Computed values

[DFT-r2SCAN] tetragonal Ca4Ag3Au [P4/mmm]: silver 4d occupation number per atom = 9.9, occupied Ag 4d band center relative to the Fermi level = -5.06 eV, gold 5d occupation number per atom = 9.9, occupied Au 5d band center relative to the Fermi level = -4.76 eV
[DFT-r2SCAN] HfCo3P2 [C2/m]: hafnium 5d occupation number per atom = 3.2, occupied Hf 5d band center relative to the Fermi level = -3.62 eV, cobalt 3d occupation number per atom = 7.9, occupied Co 3d band center relative to the Fermi level = -2.32 eV, phosphorus 3p occupation number per atom = 3.7, occupied P 3p band center relative to the Fermi level = -5.72 eV